Task: estimate the r²SCAN+U result for V2TiO4 [Fd-3m] (at 300 kelvin).
Answer: frequency below which phonons contribute 50% of κL 93 cm⁻¹ and frequency below which phonons contribute 90% of κL 209 cm⁻¹

Task: estimate the DFT (r2SCAN) result for rhabdophane-type lanthanum phosphate (at 600 kelvin).
Answer: frequency below which phonons contribute 50% of κL 53 cm⁻¹ and frequency below which phonons contribute 90% of κL 219 cm⁻¹

Task: estimate the hybrid DFT (HSE06) result for antisite S on the Sb sublattice in SbPS4 (antimony thiophosphate) [P-1] (Wyckoff site 2i, x = 0.14, y = 0.98, z = 0.34).
Answer: trap level Et − Ev (1-/1+) 0.84 eV and trap depth Ec − Et (1-/1+) 1.91 eV

Q: What does r²SCAN+rVV10 give for C10H10F6O [P-1]?
A: The formation energy per atom is -0.6 eV atom⁻¹.

Q: What does DFT (r2SCAN) give for Cr2BaS3 [Cmcm]?
A: The shear modulus is 17.1 GPa, the E is 44.5 GPa, the Poisson ratio is 0.30, the crystallographic density Dx is 4.12 g cm⁻³, the incompressibility K is 35.1 GPa and the universal elastic anisotropy (AU) is 0.73.

Task: estimate the DFT (r2SCAN) result for a (112)-oriented surface of Fe10Si [C2/m] (Fe10Si-terminated, with Fe10Si beneath).
Answer: out-of-plane displacement of outer iron atoms (positive away from the slab centre) -0.01 Å and out-of-plane displacement of outer silicon atoms (positive away from the slab centre) -0.06 Å

Task: estimate the linear response in r²SCAN result for Ta4SiC2 [Cmcm].
Answer: electron-phonon coupling constant λ (r2SCAN) 0.46

Q: What does DFT (r2SCAN) give for VMg2N2F [P6_3/mmc]?
A: The shear modulus is 73 GPa and the E is 185 GPa.

Q: What does r²SCAN+rVV10 give for TiICl3 [P2_1/m]?
A: The E_above_hull is 23 meV per atom, the cohesive energy is 3.67 eV atom⁻¹, the crystallographic density Dx is 2.80 g cm⁻³ and the formation energy with SOC is -1.608 eV atom⁻¹.

Task: estimate the DFT (r2SCAN) result for GaZnCuRu [Pmmm].
Answer: width of the hyperbolic region 0.00 eV and mean imaginary part of the interband dielectric function from 800 to 2500 nm 20

Task: estimate the DFT (r2SCAN) result for Au4Cu6Pt13Na10Cs2 [C2/m].
Answer: atomic volume 22 Å³/atom

Task: estimate the PBE0+SOC result for Sc2Se3 [Pnma].
Answer: calculated minimum direct band gap 1.496 eV
In experiments on Sc2Se3 (Fddd), the band gap is 2.13 eV.

Q: What does DFT (r2SCAN) give for the neutral Pt vacancy in PtLa4Te3 [Cmmm] (Pt-rich conditions)?
A: The formation energy E_f is 3.0 eV.

Task: estimate the DFT (r2SCAN) result for MnRe6B3 [P6_3mc].
Answer: maximum on-site magnetic moment 2.79 μ_B, saturation magnetization 0.00 T, magnitude of the spin polarization at the Fermi level 0.00 % and E(lowest non-FM order) − E(FM) -36 meV per magnetic atom

Q: What does r²SCAN+rVV10 with HSE06 band edges give for N on the Se site in Cd2SeS [P-4m2] (remark: further charges may be stable)?
A: The trap level Et − Ev (1-/0) is 0.42 eV and the trap depth Ec − Et (1-/0) is 1.34 eV.

Task: estimate the DFT (r2SCAN) result for HgK2Cl2F2 [Pbam].
Answer: atomic volume 23 Å³/atom